Calculated properties

compound, symmetry, theory, result
ScRh2Si2, I4/mmm, r²SCAN, unscreened Drude plasma energy 4.41 eV; smallest principal value of unscreened ħω_p 3.79 eV; first (lowest) plasmon energy 18.37 eV; plasmonic quality factor −ε_1/ε_2 at 633 nm 0.09; solar absorptance at zero transmittance 42 %; light transmittance τ_v of a 10 nm layer 27 %
CuPd2S4, Cmmm, r²SCAN, unscreened Drude plasma energy 2.42 eV; smallest principal value of unscreened ħω_p 0.77 eV; first (lowest) plasmon energy 20.49 eV; solar absorptance at zero transmittance 45 %; light transmittance τ_v of a 10 nm layer 23 %; bandwidth of hyperbolic dispersion 0.41 eV
SrAgAu2Zn, "I-4m2, tetragonal", r²SCAN, unscreened Drude plasma energy 5.52 eV; smallest principal value of unscreened ħω_p 5.41 eV; first (lowest) plasmon energy 7.40 eV; plasmonic quality factor −ε_1/ε_2 at 633 nm 1.4; solar absorptance at zero transmittance 29 %; light transmittance τ_v of a 10 nm layer 38 %
Ca2InBi3, "C2/c, monoclinic", r²SCAN+rVV10, unscreened Drude plasma energy 3.60 eV; smallest principal value of unscreened ħω_p 2.41 eV; first (lowest) plasmon energy 12.84 eV; plasmonic quality factor −ε_1/ε_2 at 633 nm 0.50; solar absorptance at zero transmittance 37 %; light transmittance τ_v of a 10 nm layer 31 %
Cu2MgAlS4, "I-42m, tetragonal", r²SCAN, unscreened Drude plasma energy 1.81 eV; smallest principal value of unscreened ħω_p 1.07 eV; first (lowest) plasmon energy 1.34 eV; width of the transparent window on the high-energy side of the plasmon 0.43 eV; solar absorptance at zero transmittance 77 %; light transmittance τ_v of a 10 nm layer 93 %
TiTaNiPt, P4mm, r²SCAN, unscreened Drude plasma energy 4.37 eV; smallest principal value of unscreened ħω_p 3.19 eV; first (lowest) plasmon energy 12.69 eV; plasmonic quality factor −ε_1/ε_2 at 633 nm 0.02; solar absorptance at zero transmittance 41 %; light transmittance τ_v of a 10 nm layer 19 %
Y6Si2SeS3, "C2/m, monoclinic", r²SCAN, unscreened Drude plasma energy 3.89 eV; smallest principal value of unscreened ħω_p 3.56 eV; first (lowest) plasmon energy 16.70 eV; solar absorptance at zero transmittance 60 %; light transmittance τ_v of a 10 nm layer 49 %; bandwidth of hyperbolic dispersion 0.00 eV
La2Pd4Zn3Al, "P-4m2, tetragonal", r²SCAN, unscreened Drude plasma energy 4.17 eV; smallest principal value of unscreened ħω_p 3.19 eV; first (lowest) plasmon energy 11.31 eV; plasmonic quality factor −ε_1/ε_2 at 633 nm 0.48; solar absorptance at zero transmittance 34 %; light transmittance τ_v of a 10 nm layer 33 %
Mg2AgSn, "P4/mmm, tetragonal", r²SCAN, unscreened Drude plasma energy 8.56 eV; smallest principal value of unscreened ħω_p 8.27 eV; first (lowest) plasmon energy 11.65 eV; plasmonic quality factor −ε_1/ε_2 at 633 nm 1.2; solar absorptance at zero transmittance 15 %; light transmittance τ_v of a 10 nm layer 24 %
SrIrInSn, "R3m, rhombohedral", r²SCAN, unscreened Drude plasma energy 4.80 eV; smallest principal value of unscreened ħω_p 4.03 eV; first (lowest) plasmon energy 11.95 eV; plasmonic quality factor −ε_1/ε_2 at 633 nm 0.24; solar absorptance at zero transmittance 45 %; light transmittance τ_v of a 10 nm layer 37 %
CaMg5In6, "Immm, orthorhombic", r²SCAN, unscreened Drude plasma energy 7.10 eV; smallest principal value of unscreened ħω_p 6.84 eV; first (lowest) plasmon energy 11.74 eV; plasmonic quality factor −ε_1/ε_2 at 633 nm 1.1; solar absorptance at zero transmittance 19 %; light transmittance τ_v of a 10 nm layer 19 %
Ca12MgCu6, "Im-3, cubic", r²SCAN, unscreened Drude plasma energy 2.67 eV; first (lowest) plasmon energy 9.73 eV; plasmonic quality factor −ε_1/ε_2 at 633 nm 1.3; solar absorptance at zero transmittance 28 %; light transmittance τ_v of a 10 nm layer 52 %; ⟨ε_2^inter⟩ (800–2500 nm) 35
Hf2TiZn3, "P4/mmm, tetragonal", r²SCAN, unscreened Drude plasma energy 2.20 eV; smallest principal value of unscreened ħω_p 2.08 eV; first (lowest) plasmon energy 15.87 eV; solar absorptance at zero transmittance 44 %; light transmittance τ_v of a 10 nm layer 21 %; bandwidth of hyperbolic dispersion 0.00 eV
C10H4AgN2S8, "Pnnm, orthorhombic", r²SCAN+rVV10, unscreened Drude plasma energy 0.81 eV; smallest principal value of unscreened ħω_p 0.11 eV; first (lowest) plasmon energy 0.65 eV; interband threshold energy E_ib 1.04 eV; width of the transparent window on the high-energy side of the plasmon 0.39 eV; solar absorptance at zero transmittance 82 %
LaMgCoAl2, "P4/mmm, tetragonal", r²SCAN, unscreened Drude plasma energy 2.18 eV; smallest principal value of unscreened ħω_p 1.61 eV; first (lowest) plasmon energy 13.38 eV; solar absorptance at zero transmittance 51 %; light transmittance τ_v of a 10 nm layer 22 %; bandwidth of hyperbolic dispersion 0.00 eV
YNi4Sn, "F-43m, cubic", r²SCAN, unscreened Drude plasma energy 3.02 eV; first (lowest) plasmon energy 14.45 eV; solar absorptance at zero transmittance 42 %; light transmittance τ_v of a 10 nm layer 21 %; ⟨ε_2^inter⟩ (800–2500 nm) 39